DFT results

Mg14CoSb in P-6m2, 121Sb Mössbauer spectrum
functional: DFT (r2SCAN)
isomer shift against InSb (Sb): -1.04 mm/s

Pd7Bi2SbAs2 in I4/mmm, Sb-121 Mossbauer data
functional: DFT (r2SCAN)
isomer shift against InSb (Sb): 0.47 mm/s
quadrupole coupling (Sb): -4.94 mm/s
field gradient Vzz (Sb): 11.3 ×10²¹ V/m²
field gradient's asymmetry (Sb): 0.01

K3SbO4 in P2/c, Sb-121 Mossbauer data
functional: DFT (r2SCAN)
isomer shift against InSb (Sb): 7.08 mm/s
quadrupole coupling (Sb): -4.61 mm/s
field gradient Vzz (Sb): 10.5 ×10²¹ V/m²
field gradient's asymmetry (Sb): 0.32

PdSbS in Pca2_1, Sb-121 Mossbauer data
functional: DFT (r2SCAN)
isomer shift against InSb (Sb): -2.03 mm/s
quadrupole coupling (Sb): -8.94 mm/s
field gradient Vzz (Sb): 20.4 ×10²¹ V/m²
field gradient's asymmetry (Sb): 0.14

SnSb2F8 in C2/m, Sb-121 Mossbauer data
functional: r2SCAN+rVV10
isomer shift against InSb (Sb): -7.67 mm/s
quadrupole coupling (Sb): 12.21 mm/s
field gradient Vzz (Sb): -27.8 ×10²¹ V/m²
field gradient's asymmetry (Sb): 0.84

Au4SnSb3 in Pm-3m, Sb-121 Mossbauer data
functional: DFT (r2SCAN)
isomer shift against InSb (Sb): -1.93 mm/s
quadrupole coupling (Sb): 1.25 mm/s

Ba8SbP3Br4 in R-3m, Sb-121 Mossbauer data
functional: r2SCAN+rVV10
isomer shift against InSb (Sb): 1.16 mm/s
quadrupole coupling (Sb): -2.31 mm/s
field gradient Vzz (Sb): 5.27 ×10²¹ V/m²
field gradient's asymmetry (Sb): 0.00

Cs4AgSb2Cl12 in R-3m, Sb-121 Mossbauer data
functional: r2SCAN+rVV10
isomer shift against InSb (Sb): -7.75 mm/s
quadrupole coupling (Sb): 1.42 mm/s
field gradient Vzz (Sb): -3.23 ×10²¹ V/m²
field gradient's asymmetry (Sb): 0.00

Sr3SbN in P6_3/mmc, Sb-121 Mossbauer data
functional: r2SCAN+rVV10
isomer shift against InSb (Sb): 1.45 mm/s
quadrupole coupling (Sb): -3.14 mm/s
field gradient Vzz (Sb): 7.17 ×10²¹ V/m²
field gradient's asymmetry (Sb): 0.00

Ca2Pd6Sb3 in P-62m, 121Sb Mössbauer spectrum
functional: DFT (r2SCAN)
isomer shift against InSb (Sb): 1.63 mm/s
quadrupole coupling (Sb): -1.15 mm/s
field gradient Vzz (Sb): 2.62 ×10²¹ V/m²
field gradient's asymmetry (Sb): 0.32

Ag2Sb in C2/m, Sb-121 Mossbauer data
functional: DFT (r2SCAN)
isomer shift against InSb (Sb): -2.64 mm/s
quadrupole coupling (Sb): -3.64 mm/s
field gradient Vzz (Sb): 8.29 ×10²¹ V/m²
field gradient's asymmetry (Sb): 0.50